First-principles data

| Formula | Symmetry | System | Method | Upper cut-off frequency enclosing 50% of the integrated spectral thermal conductivity κ(ω) for 100 nm grains [cm-1] | Upper cut-off frequency enclosing 90% of the integrated spectral thermal conductivity κ(ω) for 100 nm grains [cm-1] |
|---|---|---|---|---|---|
| antiperovskite Ca$_3$PN | #62 | temp. 600 K | DFT-r2SCAN | 92 | 374 |
| EuNaAsS$_4$ | #40 | temp. 300 K | DFT-r2SCAN | 32 | 98 |
| TaGaMnO$_6$ | #102 | temp. 300 K | r²SCAN+U | 97 | 281 |
| Eu$_2$BrClF$_2$ | #99 | temp. 600 K | DFT-r2SCAN | 52 | 229 |
| MgCu$_2$SiSe$_2$S$_2$ | #42 | temp. 300 K | DFT-r2SCAN | 49 | 149 |
| SnZn$_2$Se$_4$ | #82 | temp. 600 K | r²SCAN+rVV10 | 44 | 79 |
| Cu$_2$Nd$_2$O$_5$ | #55 | temp. 300 K | DFT-r2SCAN | 78 | 313 |
| Li3LaBi2 | P-3m1 | at 300 K | DFT-r2SCAN | 47 | 78 |
| CuCaBaO$_3$ | #12 | temp. 300 K | DFT-r2SCAN | 79 | 290 |
| TaGaSrO$_5$ | #15 | temp. 300 K | DFT-r2SCAN | 79 | 326 |
| Ni$_2$LiP$_3$O$_{10}$ | #11 | temp. 300 K | r²SCAN+U | 85 | 209 |
| delta-bismuth triborate | - | temp. 300 K | DFT-r2SCAN | 167 | 500 |
| Pd$_3$MgO$_6$ | #65 | temp. 300 K | DFT-r2SCAN | 122 | 330 |
| fairfieldite (Ca$_2$Mn(PO$_4$)$_2$·2H$_2$O) | - | temp. 600 K | r²SCAN+U | 83 | 249 |
| LaBa$_2$SbO$_6$ | #12 | temp. 300 K | DFT-r2SCAN | 100 | 350 |
| MnCo$_4$S$_8$ | #12 | temp. 300 K | DFT-r2SCAN | 95 | 180 |
| In$_3$AsP$_2$ | #9 | temp. 300 K | r²SCAN+rVV10 | 54 | 118 |
| ReLi$_5$N$_4$ | #59 | temp. 300 K | DFT-r2SCAN | 79 | 245 |
| FeMg$_3$Si$_2$O$_8$ | #26 | temp. 600 K | r²SCAN+U | 108 | 331 |
| platinum diselenide (PtSe$_2$) | #166 | temp. 600 K | r²SCAN+rVV10 | 75 | 130 |
| beryllium sulfide (BeS) | #186 | temp. 300 K | DFT-r2SCAN | 202 | 284 |